| Crystal | Symmetry | Theory | Result |
|---|---|---|---|
| KY(CO$_3$)$_2$ | C2/c, #15 | r2SCAN shifted to the HSE06 gap | E$_{onset}$ (direct absorption, α = 1/μm) 6.98 eV; calculated optical absorption onset relative to E$_g$ 0.79 eV; E$_{onset}$ (direct absorption, α = 10/μm) 7.65 eV; direct-transition absorption coefficient α(589 nm) 0.00 per μm; ideal solar cell efficiency for a 0.5 μm thick absorber with direct absorption only 0.0 % |
| ZrPdGa | P63/mmc | r²SCAN | CIE L* 78; CIELAB red-green coordinate a* -2; CIE 1976 b* coordinate 4; C* value in CIELAB color space 4 |